Simulation summary

Calculations on PdAgAu2Sn6 (P21/c, No. 14) with DFT (r2SCAN) yield an orbital-resolved DOS at EF for Pd 4d (eV⁻¹ per Pd atom) of 0.19, an orbital-resolved DOS at EF for Ag 4d (eV⁻¹ per Ag atom) of 0.064, an orbital-resolved DOS at EF for Au 5d (eV⁻¹ per Au atom) of 0.087, an orbital-resolved DOS at EF for Sn 5s (eV⁻¹ per Sn atom) of 0.076 and an orbital-resolved DOS at EF for Sn 5p (eV⁻¹ per Sn atom) of 0.44.
With DFT (r2SCAN), we obtain for NiZnGe (I4/mmm) an orbital-resolved DOS at EF for Ni 3d (eV⁻¹ per Ni atom) of 0.45, an orbital-resolved DOS at EF for Zn 3d (eV⁻¹ per Zn atom) of 0.011, an orbital-resolved DOS at EF for Ge 4s (eV⁻¹ per Ge atom) of 0.10 and an orbital-resolved DOS at EF for Ge 4p (eV⁻¹ per Ge atom) of 0.33.
With DFT (r2SCAN), we obtain for HoPdGa (Pnma, No. 62) an orbital-resolved DOS at EF for Ho 5d (eV⁻¹ per Ho atom) of 0.60, an orbital-resolved DOS at EF for Pd 4d (eV⁻¹ per Pd atom) of 0.19, an orbital-resolved DOS at EF for Ga 4s (eV⁻¹ per Ga atom) of 0.042 and an orbital-resolved DOS at EF for Ga 4p (eV⁻¹ per Ga atom) of 0.63.
Calculations on AuZn7 (Fm-3m, No. 225) with DFT (r2SCAN) yield an orbital-resolved DOS at EF for Au 5d (eV⁻¹ per Au atom) of 0.10 and an orbital-resolved DOS at EF for Zn 3d (eV⁻¹ per Zn atom) of 0.010.
Calculations on CaPtIn (P-62m) with DFT (r2SCAN) yield an orbital-resolved DOS at EF for Ca 3d (eV⁻¹ per Ca atom) of 0.33, an orbital-resolved DOS at EF for Pt 5d (eV⁻¹ per Pt atom) of 0.21, an orbital-resolved DOS at EF for In 5s (eV⁻¹ per In atom) of 0.069 and an orbital-resolved DOS at EF for In 5p (eV⁻¹ per In atom) of 0.63.
Calculations on AgIrO3 (P-1, No. 2) with DFT (r2SCAN) yield an orbital-resolved DOS at EF for Ag 4d (eV⁻¹ per Ag atom) of 0.10, an orbital-resolved DOS at EF for Ir 5d (eV⁻¹ per Ir atom) of 0.59 and an orbital-resolved DOS at EF for O 2p (eV⁻¹ per O atom) of 0.17.
With DFT (r2SCAN), we obtain for ZrAu6Al (C2/m) an orbital-resolved DOS at EF for Zr 4d (eV⁻¹ per Zr atom) of 0.74, an orbital-resolved DOS at EF for Au 5d (eV⁻¹ per Au atom) of 0.065 and an orbital-resolved DOS at EF for Al 3p (eV⁻¹ per Al atom) of 0.25.
With DFT (r2SCAN), we obtain for Ti5Si2Te2 (Cmce, No. 64) an orbital-resolved DOS at EF for Ti 3d (eV⁻¹ per Ti atom) of 0.68, an orbital-resolved DOS at EF for Si 3p (eV⁻¹ per Si atom) of 0.064, an orbital-resolved DOS at EF for Te 5s (eV⁻¹ per Te atom) of 0.006 and an orbital-resolved DOS at EF for Te 5p (eV⁻¹ per Te atom) of 0.077.